Calculations on TiCo2Al2 (R3m) with PBEsol+DMFT yield an electronic specific heat coefficient of 24.495 mJ/(mol K²).
With DFT-r2SCAN, we obtain for SrInGa (C2/m, no. 12) an energy above the hull (EAH) of 55 meV per atom, an E_coh of 2.90 eV atom⁻¹, a N(EF) of 0.24 per eV per atom, a band-structure Sommerfeld coefficient γ_band of 1.71 mJ/(mol K²) and a crystal density of 5.66 g/cm3.
With DFT-r2SCAN, we obtain for Ba2Zn5Sn (Cmcm, no. 63) an energy above the hull (EAH) of 114 meV per atom, an E_coh of 2.13 eV atom⁻¹, a N(EF) of 0.59 per eV per atom, a band-structure Sommerfeld coefficient γ_band of 11.12 mJ/(mol K²), a crystal density of 6.00 g/cm3 and a SOC-corrected formation energy of -0.296 eV atom⁻¹.
With DFT-r2SCAN, we obtain for Ba2CoRhGa6 (R-3m, no. 166) an energy above the hull (EAH) of 33 meV per atom, an E_coh of 3.63 eV atom⁻¹, a N(EF) of 0.46 per eV per atom, a band-structure Sommerfeld coefficient γ_band of 10.8 mJ/(mol K²) and a crystal density of 6.72 g/cm3.
With DFT-r2SCAN, we obtain for Ag6Al (C2/m) an energy above the hull (EAH) of 27 meV per atom, an E_coh of 2.99 eV atom⁻¹, a N(EF) of 0.26 per eV per atom, a band-structure Sommerfeld coefficient γ_band of 4.27 mJ/(mol K²) and a crystal density of 9.44 g/cm3.
With PBEsol+DMFT, we obtain for Sc5PdGe4 (P4/mmm) an electronic specific heat coefficient of 17.56 mJ/(mol K²).
Calculations on YRh2Al10 (Cmcm, no. 63) with DFT-r2SCAN yield an energy above the hull (EAH) of 0.0 meV per atom, an E_coh of 4.53 eV atom⁻¹, a N(EF) of 0.29 per eV per atom, a band-structure Sommerfeld coefficient γ_band of 9.0 mJ/(mol K²) and a crystal density of 4.50 g/cm3.
In experiments on FeSi (cubic, P213), the Sommerfeld coefficient is 5.1 mJ/(mol K²) (linear term below 0.1 K, from defect-induced carriers). Calculations on iron monosilicide (Pm-3m, no. 221) with DFT-r2SCAN yield an electron-phonon interaction constant λel-ph of 0.06, a relative contribution of the three lowest phonon branches to λ of 85 %, a superconducting transition temperature of 0.00 K, an anisotropic Tc of 0.00 K, a phonon-enhanced Sommerfeld coefficient of 0.27 mJ/(K² mol of formula units) and a N(EF) for both spins of 0.05 per eV per atom.
Calculations on Ca12As5N2 (C2/m, no. 12) with r2SCAN+rVV10 yield an energy above the hull (EAH) of 102 meV per atom, an E_coh of 3.86 eV atom⁻¹, a N(EF) of 0.31 per eV per atom, a band-structure Sommerfeld coefficient γ_band of 13.7 mJ/(mol K²) and a crystal density of 2.85 g/cm3.
With DFT-r2SCAN, we obtain for TaNbNiP (P21/m, no. 11) an energy above the hull (EAH) of 15 meV per atom, an E_coh of 6.40 eV atom⁻¹, a N(EF) of 0.48 per eV per atom, a band-structure Sommerfeld coefficient γ_band of 4.48 mJ/(mol K²), a crystal density of 10.52 g/cm3 and a SOC-corrected formation energy of -0.791 eV atom⁻¹.
Calculations on the (100) surface of LaFeSi2 (Cmcm) (6.2 Å film) with PBEsol+DMFT yield an electronic specific heat coefficient of 25.736 mJ/(mol K²).
With r2SCAN, quasi-harmonic to first order, at constant pressure, with the electrons' part, if any, we obtain for PdAg (P63/mmc) a r2SCAN isobaric heat capacity at 300 K of 50.4 J/(mol K).